FeNaGeF7 (Imma) by r²SCAN -> formation energy -2.7 eV/atom
AlNaS2 (Pna2_1) by r2SCANh -> formation energy -1.4 eV/atom
Bi2LiKTe4 (R-3m) by HSE06 -> formation energy -0.6 eV/atom
lanthanum dicarbide (Pa-3) by r²SCAN -> formation energy -0.1 eV/atom; vs measured: LaC2 (I4/mmm): formation enthalpy -17 kcal/mol (298 K)
NaKO (P4/nmm) by r2SCANh -> formation energy -1.2 eV/atom
Li2As (Fm-3m) by PBEsol -> formation energy -0.4 eV/atom
CuMn4Rb3P4 (Amm2) by r²SCAN -> formation energy -0.5 eV/atom
Te3S9 (R3) by r2SCAN+rVV10 -> formation energy 0.1 eV/atom
Nb2W2C3 (I4/mmm) by PBEsol -> formation energy -0.2 eV/atom
IrSc6Te2 (P-62m) by r²SCAN -> formation energy -0.9 eV/atom
Ca2LaAlO5 (P4mm) by r²SCAN -> formation energy -3.4 eV/atom
magnesium gallium selenide (I-4) by HSE06 -> formation energy -0.9 eV/atom
strontium azide (Fddd) by r²SCAN -> formation energy -0.2 eV/atom; vs measured: formation enthalpy 8.8 kJ/mol (298 K)
Tl2PbOsO6 (R-3) by r²SCAN -> formation energy -1.0 eV/atom
PdLi4H4 (P4/mmm) by r²SCAN -> formation energy -0.4 eV/atom
Al2IrRh (P4/mmm) by r²SCAN -> formation energy -1.1 eV/atom
Sn2Hf5S12 (C2/m) by r2SCAN+rVV10 -> formation energy -1.5 eV/atom
Ni3PdSi4 (Pm) by r2SCAN+rVV10 -> formation energy -0.5 eV/atom
KYSe2 (R-3m) by r2SCAN+rVV10 -> formation energy -2.1 eV/atom
Hf3TiN4 (Pm-3m) by PBE (remark: doubtful: it includes the strain energy of another functional's geometry) -> formation energy -1.9 eV/atom
B2 RuV by r²SCAN -> formation energy -0.3 eV/atom
LuLiO2 (R-3m) by r²SCAN -> formation energy -3.1 eV/atom
Ti4AlSi3 (Pm) by MS2 (remark: doubtful: it includes the strain energy of another functional's geometry) -> formation energy -0.6 eV/atom
CsAgHg2I6 (P21) by r2SCAN+rVV10 -> formation energy -0.6 eV/atom